First-principles data

Within r2SCAN+rVV10, amorphous Ge₂₂Te₂₅Se₅₃ (remark: a learned potential made the glass) is found to have a harmonic phonon specific heat at 100 K of 0.199 kJ/(kg K), a harmonic phonon specific heat at 150 K of 0.233 kJ/(kg K), a harmonic phonon specific heat at 200 K of 0.250 kJ/(kg K), a harmonic phonon specific heat at 250 K of 0.259 kJ/(kg K), a harmonic phonon specific heat at 300 K of 0.265 kJ/(kg K) and a harmonic phonon specific heat at 400 K of 0.270 kJ/(kg K).
amorphous B₄₀C₂₆N₂₉H₅ (at.%, 2.965 g/cc) was studied in r2SCAN+rVV10 (remark: a learned potential made the glass; the glass is under strong stress), where its harmonic phonon specific heat at 100 K equals 0.0962 kJ/(kg K), its harmonic phonon specific heat at 150 K equals 0.241 kJ/(kg K), its harmonic phonon specific heat at 200 K equals 0.422 kJ/(kg K), its harmonic phonon specific heat at 250 K equals 0.612 kJ/(kg K), its harmonic phonon specific heat at 300 K equals 0.797 kJ/(kg K) and its harmonic phonon specific heat at 400 K equals 1.11 kJ/(kg K).
amorphous Ge₃₄Sb₁₉Te₄₇ was studied in r2SCAN+rVV10 (remark: a learned potential made the glass), where its harmonic phonon specific heat at 100 K equals 0.184 kJ/(kg K), its harmonic phonon specific heat at 150 K equals 0.207 kJ/(kg K), its harmonic phonon specific heat at 200 K equals 0.217 kJ/(kg K), its harmonic phonon specific heat at 250 K equals 0.222 kJ/(kg K), its harmonic phonon specific heat at 300 K equals 0.225 kJ/(kg K) and its harmonic phonon specific heat at 400 K equals 0.227 kJ/(kg K).
amorphous Si56Zr23Sr16Mg5 oxynitride with 54% N was studied in r2SCAN+rVV10 (remark: a learned potential made the glass), where its harmonic phonon specific heat at 100 K equals 0.197 kJ/(kg K), its harmonic phonon specific heat at 150 K equals 0.307 kJ/(kg K), its harmonic phonon specific heat at 200 K equals 0.400 kJ/(kg K), its harmonic phonon specific heat at 250 K equals 0.476 kJ/(kg K), its harmonic phonon specific heat at 300 K equals 0.537 kJ/(kg K) and its harmonic phonon specific heat at 400 K equals 0.626 kJ/(kg K).
amorphous B59P23Al18 oxide was studied in r2SCAN+rVV10 (remark: a learned potential made the glass), where its harmonic phonon specific heat at 100 K equals 0.301 kJ/(kg K), its harmonic phonon specific heat at 150 K equals 0.452 kJ/(kg K), its harmonic phonon specific heat at 200 K equals 0.588 kJ/(kg K), its harmonic phonon specific heat at 250 K equals 0.707 kJ/(kg K), its harmonic phonon specific heat at 300 K equals 0.810 kJ/(kg K) and its harmonic phonon specific heat at 400 K equals 0.974 kJ/(kg K).
amorphous 92.5TiO₂·7.5La₂O₃ was studied in r2SCAN+rVV10 (remark: a learned potential made the glass), where its harmonic phonon specific heat at 100 K equals 0.221 kJ/(kg K), its harmonic phonon specific heat at 150 K equals 0.352 kJ/(kg K), its harmonic phonon specific heat at 200 K equals 0.456 kJ/(kg K), its harmonic phonon specific heat at 250 K equals 0.534 kJ/(kg K), its harmonic phonon specific heat at 300 K equals 0.592 kJ/(kg K) and its harmonic phonon specific heat at 400 K equals 0.666 kJ/(kg K).
Within r2SCAN+rVV10, amorphous Hf36Si26Nb23Y15 oxide (remark: a learned potential made the glass) is found to have a harmonic phonon specific heat at 100 K of 0.158 kJ/(kg K), a harmonic phonon specific heat at 150 K of 0.239 kJ/(kg K), a harmonic phonon specific heat at 200 K of 0.302 kJ/(kg K), a harmonic phonon specific heat at 250 K of 0.351 kJ/(kg K), a harmonic phonon specific heat at 300 K of 0.388 kJ/(kg K) and a harmonic phonon specific heat at 400 K of 0.439 kJ/(kg K).
Within r2SCAN+rVV10, amorphous Si61Al15Mg13Zr11 oxynitride with 45% N (remark: a learned potential made the glass) is found to have a harmonic phonon specific heat at 500 K of 0.878 kJ/(kg K) and a harmonic phonon specific heat at 600 K of 0.932 kJ/(kg K).
amorphous Si₀.₆₈Ca₀.₂₅Zr₀.₀₇O₁.₆₂₂N₀.₀₈₅ was studied in r2SCAN+rVV10 (remark: a learned potential made the glass), where its harmonic phonon specific heat at 500 K equals 0.876 kJ/(kg K) and its harmonic phonon specific heat at 600 K equals 0.926 kJ/(kg K).
amorphous Mo₇₉Ge₂₁ was studied in DFT-r2SCAN (remark: a learned potential made the glass; some cells are partly ordered), where its harmonic phonon specific heat at 100 K equals 0.170 kJ/(kg K), its harmonic phonon specific heat at 150 K equals 0.217 kJ/(kg K), its harmonic phonon specific heat at 200 K equals 0.239 kJ/(kg K), its harmonic phonon specific heat at 250 K equals 0.251 kJ/(kg K), its harmonic phonon specific heat at 300 K equals 0.257 kJ/(kg K) and its harmonic phonon specific heat at 400 K equals 0.264 kJ/(kg K).
amorphous 38.9Al₂O₃·61.1HfO₂ was studied in r2SCAN+rVV10 (remark: a learned potential made the glass), where its harmonic phonon specific heat at 100 K equals 0.137 kJ/(kg K), its harmonic phonon specific heat at 150 K equals 0.220 kJ/(kg K), its harmonic phonon specific heat at 200 K equals 0.290 kJ/(kg K), its harmonic phonon specific heat at 250 K equals 0.347 kJ/(kg K), its harmonic phonon specific heat at 300 K equals 0.390 kJ/(kg K) and its harmonic phonon specific heat at 400 K equals 0.447 kJ/(kg K).
amorphous 57.7PbO-19.4Bi₂O₃-22.9SiO₂ (mol%) was studied in r2SCAN+rVV10 (remark: a learned potential made the glass; the cells have voids), where its harmonic phonon specific heat at 500 K equals 0.272 kJ/(kg K) and its harmonic phonon specific heat at 600 K equals 0.280 kJ/(kg K).